DFT results

r²SCAN+U run on Ni2GaO4 in Fd-3m finished: bare intraband plasma frequency ħω_p = 1.92 eV, lowest plasmon excitation energy = 1.25 eV, energy width of the transparent range above the plasmon = 0.00 eV, mean imaginary part of the interband dielectric function from 800 to 2500 nm = 6.6
DFT (r2SCAN) run on Ti2W3As4 in Cm finished: bare intraband plasma frequency ħω_p = 1.88 eV, minimum unscreened plasma energy over polarizations = 1.74 eV, lowest plasmon excitation energy = 21.72 eV, solar energy absorption of an opaque layer = 47 %, light transmittance τv of a 10 nm layer = 25 %, width of the hyperbolic frequency range = 0.00 eV
DFT (r2SCAN) run on Sc-Cu-Ga compound Sc12Cu6Ga in Im-3 finished: bare intraband plasma frequency ħω_p = 1.66 eV, lowest plasmon excitation energy = 13.13 eV, negative of the ratio of the real to the imaginary part of the permittivity at 633 nm = 0.35, solar energy absorption of an opaque layer = 41 %, light transmittance τv of a 10 nm layer = 28 %, mean imaginary part of the interband dielectric function from 800 to 2500 nm = 45
DFT (r2SCAN) run on Pa-Co-Ir compound PaCo2Ir in P4/mmm finished: bare intraband plasma frequency ħω_p = 5.07 eV, minimum unscreened plasma energy over polarizations = 5.00 eV, lowest plasmon excitation energy = 16.19 eV, solar energy absorption of an opaque layer = 46 %, light transmittance τv of a 10 nm layer = 15 %, width of the hyperbolic frequency range = 0.00 eV
DFT (r2SCAN) run on Sr-Ag-Au compound SrAg2Au3 in Cmcm finished: bare intraband plasma frequency ħω_p = 4.21 eV, minimum unscreened plasma energy over polarizations = 3.44 eV, negative of the ratio of the real to the imaginary part of the permittivity at 633 nm = 0.65, solar energy absorption of an opaque layer = 36 %, light transmittance τv of a 10 nm layer = 33 %, width of the hyperbolic frequency range = 0.00 eV
DFT (r2SCAN) run on TaMo in Pm-3m finished: bare intraband plasma frequency ħω_p = 8.05 eV, lowest plasmon excitation energy = 11.45 eV, negative of the ratio of the real to the imaginary part of the permittivity at 633 nm = 0.17, solar energy absorption of an opaque layer = 34 %, light transmittance τv of a 10 nm layer = 27 %, mean imaginary part of the interband dielectric function from 800 to 2500 nm = 29
DFT (r2SCAN) run on La4B2N5 in C2/m finished: bare intraband plasma frequency ħω_p = 1.98 eV, minimum unscreened plasma energy over polarizations = 1.04 eV, lowest plasmon excitation energy = 0.86 eV, interband transition threshold = 0.87 eV, energy width of the transparent range above the plasmon = 0.01 eV, solar energy absorption of an opaque layer = 73 %
DFT (r2SCAN) run on Y-Pd-Zn compound Y2PdZn5 in Cmcm finished: bare intraband plasma frequency ħω_p = 3.85 eV, minimum unscreened plasma energy over polarizations = 2.63 eV, lowest plasmon excitation energy = 12.74 eV, negative of the ratio of the real to the imaginary part of the permittivity at 633 nm = 1.2, solar energy absorption of an opaque layer = 30 %, light transmittance τv of a 10 nm layer = 35 %
DFT (r2SCAN) run on Sr-Cu-Zn-Ga compound SrCuZnGa2 in I-4m2 finished: bare intraband plasma frequency ħω_p = 5.86 eV, minimum unscreened plasma energy over polarizations = 5.66 eV, lowest plasmon excitation energy = 12.59 eV, negative of the ratio of the real to the imaginary part of the permittivity at 633 nm = 0.43, solar energy absorption of an opaque layer = 36 %, light transmittance τv of a 10 nm layer = 34 %
DFT (r2SCAN) run on SrPdScSe3 in Cmcm finished: bare intraband plasma frequency ħω_p = 2.03 eV, minimum unscreened plasma energy over polarizations = 0.97 eV, lowest plasmon excitation energy = 1.21 eV, energy width of the transparent range above the plasmon = 0.00 eV, solar energy absorption of an opaque layer = 70 %, light transmittance τv of a 10 nm layer = 47 %
DFT (r2SCAN) run on Zn-Ga-Al compound Zn3GaAl3 in P63/m finished: bare intraband plasma frequency ħω_p = 10.12 eV, minimum unscreened plasma energy over polarizations = 9.60 eV, lowest plasmon excitation energy = 14.12 eV, negative of the ratio of the real to the imaginary part of the permittivity at 633 nm = 4.0, solar energy absorption of an opaque layer = 6 %, light transmittance τv of a 10 nm layer = 10 %
DFT (r2SCAN) run on Sc4SnC2Sb in P-6m2 finished: bare intraband plasma frequency ħω_p = 4.54 eV, minimum unscreened plasma energy over polarizations = 0.81 eV, lowest plasmon excitation energy = 14.33 eV, negative of the ratio of the real to the imaginary part of the permittivity at 633 nm = 0.01, solar energy absorption of an opaque layer = 46 %
DFT (r2SCAN) run on Sc2NiB6 (scandium nickel boride) in Pbam finished: bare intraband plasma frequency ħω_p = 2.75 eV, minimum unscreened plasma energy over polarizations = 2.03 eV, lowest plasmon excitation energy = 20.36 eV, solar energy absorption of an opaque layer = 50 %, light transmittance τv of a 10 nm layer = 31 %, width of the hyperbolic frequency range = 0.00 eV
DFT (r2SCAN) run on Sc4C2BiSb in P-6m2 finished: bare intraband plasma frequency ħω_p = 4.39 eV, minimum unscreened plasma energy over polarizations = 1.02 eV, lowest plasmon excitation energy = 14.38 eV, solar energy absorption of an opaque layer = 45 %, light transmittance τv of a 10 nm layer = 31 %, width of the hyperbolic frequency range = 0.20 eV
DFT (r2SCAN) run on SmNiSi2 (samarium nickel silicide) in Cmcm finished: bare intraband plasma frequency ħω_p = 4.73 eV, minimum unscreened plasma energy over polarizations = 3.76 eV, lowest plasmon excitation energy = 16.60 eV, solar energy absorption of an opaque layer = 46 %, light transmittance τv of a 10 nm layer = 27 %, width of the hyperbolic frequency range = 0.00 eV
DFT (r2SCAN) run on Au-Zn-Ga compound Au7Zn2Ga2 in Imm2 finished: bare intraband plasma frequency ħω_p = 6.61 eV, minimum unscreened plasma energy over polarizations = 5.63 eV, negative of the ratio of the real to the imaginary part of the permittivity at 633 nm = 1.1, solar energy absorption of an opaque layer = 22 %, light transmittance τv of a 10 nm layer = 25 %, width of the hyperbolic frequency range = 0.00 eV
DFT (r2SCAN) run on Y3Pd2AuIn3 in P-62m finished: bare intraband plasma frequency ħω_p = 3.66 eV, minimum unscreened plasma energy over polarizations = 2.79 eV, lowest plasmon excitation energy = 11.93 eV, solar energy absorption of an opaque layer = 44 %, light transmittance τv of a 10 nm layer = 23 %, width of the hyperbolic frequency range = 0.00 eV
DFT (r2SCAN) run on Sc-Cu-Ag-Al compound Sc4Cu2AgAl in R-3m finished: bare intraband plasma frequency ħω_p = 3.97 eV, minimum unscreened plasma energy over polarizations = 3.41 eV, lowest plasmon excitation energy = 13.01 eV, negative of the ratio of the real to the imaginary part of the permittivity at 633 nm = 0.02, solar energy absorption of an opaque layer = 46 %, light transmittance τv of a 10 nm layer = 36 %
DFT (r2SCAN) run on ZrNiCu in Cmcm finished: bare intraband plasma frequency ħω_p = 4.55 eV, minimum unscreened plasma energy over polarizations = 3.85 eV, lowest plasmon excitation energy = 15.26 eV, negative of the ratio of the real to the imaginary part of the permittivity at 633 nm = 0.03, solar energy absorption of an opaque layer = 40 %, light transmittance τv of a 10 nm layer = 23 %
DFT (r2SCAN) run on La-Pt-Ga-Al compound LaPt2GaAl in P4/nmm finished: bare intraband plasma frequency ħω_p = 4.15 eV, minimum unscreened plasma energy over polarizations = 2.66 eV, lowest plasmon excitation energy = 13.51 eV, negative of the ratio of the real to the imaginary part of the permittivity at 633 nm = 0.38, solar energy absorption of an opaque layer = 38 %, light transmittance τv of a 10 nm layer = 38 %
DFT (r2SCAN) run on CrCoIr2 in Cmcm finished: bare intraband plasma frequency ħω_p = 4.76 eV, minimum unscreened plasma energy over polarizations = 4.46 eV, negative of the ratio of the real to the imaginary part of the permittivity at 633 nm = 0.03, solar energy absorption of an opaque layer = 34 %, light transmittance τv of a 10 nm layer = 9 %, width of the hyperbolic frequency range = 0.00 eV
DFT (r2SCAN) run on Y2Rh12P7 (yttrium rhodium phosphide) in P-3 finished: bare intraband plasma frequency ħω_p = 2.34 eV, minimum unscreened plasma energy over polarizations = 1.93 eV, lowest plasmon excitation energy = 20.56 eV, solar energy absorption of an opaque layer = 48 %, light transmittance τv of a 10 nm layer = 22 %, width of the hyperbolic frequency range = 0.00 eV
DFT (r2SCAN) run on La2IrZn3Ge4 (lanthanum iridium zinc germanide) in P-4m2 finished: bare intraband plasma frequency ħω_p = 3.93 eV, minimum unscreened plasma energy over polarizations = 3.18 eV, lowest plasmon excitation energy = 14.67 eV, negative of the ratio of the real to the imaginary part of the permittivity at 633 nm = 0.17, solar energy absorption of an opaque layer = 39 %, light transmittance τv of a 10 nm layer = 22 %
DFT (r2SCAN) run on DyHg2 in P6/mmm finished: bare intraband plasma frequency ħω_p = 5.50 eV, minimum unscreened plasma energy over polarizations = 4.69 eV, lowest plasmon excitation energy = 10.76 eV, negative of the ratio of the real to the imaginary part of the permittivity at 633 nm = 0.18, solar energy absorption of an opaque layer = 41 %, light transmittance τv of a 10 nm layer = 29 %